DFT results

[DFT-r2SCAN] rhombohedral HgZnTeS in R3m, #160: volume of the conventional unit cell (hexagonal axes) = 325.0 Å³, number of formula units Z = 3, volume per atom = 27.08 Å³
[MACE-MPA-0+D3(BJ) (machine-learned potential)] Janus SnSSe: cell volume = 71.98 Å³, number of atoms in the cell = 3
[DFT-r2SCAN] monoclinic MgMn3SeTe3 in C2, #5: cell volume V (16 atoms) = 483.5 Å³, volume per atom = 30.22 Å³
[DFT-r2SCAN] orthorhombic Ta3GaC in Cmcm, #63: unit cell volume = 291.4 Å³, number of formula units Z = 4, volume per atom = 14.57 Å³
[MACE-MPA-0 (machine-learned potential)] tetragonal LaRhBN in P4/nmm, #129: volume of the unit cell (8 atoms) = 112.0 Å³, volume per atom = 14.00 Å³
[DFT-r2SCAN] cubic NaEuIrH6 in F-43m, #216: cell volume (36 atoms) = 399.6 Å³
[PBE+D3] α-cristobalite silica in P41212, #92: cell volume V (12 atoms) = 169.9 Å³
[vdW-DF-cx] hexagonal NbWTe4 in P-6m2, #187: unit cell volume (Z = 1) = 151.9 Å³
[DFT-PBEsol] cubic KSrAs in F-43m, #216: unit cell volume (12 atoms) = 420.3 Å³
[DFT-r2SCAN] tetragonal LaPd2Sb2 in P4/nmm, #129: cell volume V = 229.8 Å³, number of atoms in the cell = 10
[OFR2] CdHf3N4 in Pm-3m: unit cell volume = 94.30 Å³, number of formula units Z = 1
[r²SCAN+D4] monoclinic Mg7Si4O14(OH)2 in C2, #5: conventional cell volume = 534.8 Å³, number of atoms in the cell = 58, volume per atom = 9.220 Å³
[PET-OMat-S (machine-learned potential)] orthorhombic Cd3Ag in Cmmm, #65: unit-cell volume (Z = 2) = 167.4 Å³, volume per atom = 20.92 Å³
[PET-MAD-S 1.6 (machine-learned potential)] tetragonal Pb2TeSe in P4/mmm, #123: unit cell volume = 117.2 Å³, number of formula units Z = 1, volume per atom = 29.30 Å³
[PET-OMat-S (machine-learned potential)] monoclinic Pb2CaB2Se6 in C2/m, #12: cell volume V (22 atoms) = 621.6 Å³
[r²SCAN+D4] monoclinic P2BrCl7 in Cm, #8: conventional cell volume = 610.2 Å³, number of formula units Z = 2
[SevenNet-l3i5 (machine-learned potential)] tetragonal CeTeCl in P4/nmm, #129: conventional cell volume = 166.9 Å³, number of atoms in the cell = 6, volume per atom = 27.82 Å³
[rev-vdW-DF2] monoclinic HfZrSiPd in Pm, #6: unit cell volume (Z = 2) = 146.5 Å³, volume per atom = 18.31 Å³
[MACE-MPA-0 (machine-learned potential)] monoclinic ScNbNi2 in Pm, #6: unit cell volume (Z = 1) = 61.62 Å³, volume per atom = 15.41 Å³
[GFN1-xTB (tight binding)] M-carbon (C): volume of the unit cell (16 atoms) = 93.06 Å³
[r²SCAN+D3(BJ)] trigonal Ti2N2O in P-3m1, #164: cell volume (5 atoms) = 49.01 Å³
[DFT (LDA)] trigonal Cd2AsCl in P3m1, #156: conventional cell volume = 108.2 Å³, number of formula units Z = 1
[DFT-r2SCAN] orthorhombic Ta5Pt in Cmmm, #65: unit-cell volume = 208.5 Å³, number of atoms in the cell = 12
[DFT-HSE06] orthorhombic PbCd4S5 in Imm2, #44: cell volume V = 546.1 Å³, number of formula units Z = 2, volume per atom = 27.31 Å³
[optPBE-vdW] orthorhombic CaMg in Pnma, #62: unit cell volume (8 atoms) = 250.1 Å³, volume per atom = 31.27 Å³
[r²SCAN+rVV10] monoclinic C5H5N6NaO in P21/c, #14: unit cell volume (Z = 4) = 720.0 Å³
[DFT-r2SCAN] monoclinic Li6Zr4S11 in C2/m, #12: volume of the unit cell (42 atoms) = 787.1 Å³
[PET-MAD-S 1.6 (machine-learned potential)] hexagonal UOs2 in P63/mmc, #194: cell volume = 206.1 Å³, number of atoms in the cell = 12
[r²SCAN+D3(BJ)] trigonal Zr2S3Te in P3m1, #156: volume of the conventional unit cell = 148.1 Å³, number of formula units Z = 1
[PET-OMat-S+D3(BJ) (machine-learned potential)] cubic CaH2 (calcium hydride) in Fm-3m, #225: cell volume (Z = 4) = 153.7 Å³
[SOGGA11] cubic Cs2NaTiCl6 in Fm-3m, #225: unit cell volume = 1455 Å³, number of atoms in the cell = 40
[r²SCAN+U+rVV10] TlVI4 in I41/a: volume of the unit cell (Z = 4) = 983.0 Å³